Computed values

Crystal, Space group, Functional, Result
MnP-type MoAs, -, r2SCAN, ρ × λ (worst axis) 27.4 ×10⁻¹⁶ Ω m²
Ca2ZnGa3, No. 8, r2SCAN, ρ × λ (worst axis) 28.2 ×10⁻¹⁶ Ω m²
SrYMg2, No. 123, r2SCAN, ρ × λ (worst axis) 24.9 ×10⁻¹⁶ Ω m²; transport spin polarization Pt -12 %
Zr5Rh3, No. 193, r2SCAN, ρ × λ (worst axis) 26.3 ×10⁻¹⁶ Ω m²
Ba2AgZn6Al, No. 12, r2SCAN, ρ × λ (worst axis) 38.6 ×10⁻¹⁶ Ω m²
NiNbO4, No. 12, r²SCAN+U, ρ × λ (worst axis) 270 ×10⁻¹⁶ Ω m²; transport spin polarization Pt 100 %
EuCu2, No. 74, r2SCAN, ρ × λ (worst axis) 20.5 ×10⁻¹⁶ Ω m²; transport spin polarization Pt -21 %
Ba2Pd6P3, P-62m, r2SCAN, ρ × λ (worst axis) 47.3 ×10⁻¹⁶ Ω m²
MgNi2Pt9, No. 123, r2SCAN, ρ × λ (worst axis) 13.5 ×10⁻¹⁶ Ω m²
LaMgZn17, R3m, r2SCAN, ρ × λ (worst axis) 25.8 ×10⁻¹⁶ Ω m²
Mg2Ni2Sn, No. 71, r2SCAN, ρ × λ (worst axis) 20.5 ×10⁻¹⁶ Ω m²
LiTi2CoIr2Al2, No. 115, r2SCAN, ρ × λ (worst axis) 21.6 ×10⁻¹⁶ Ω m²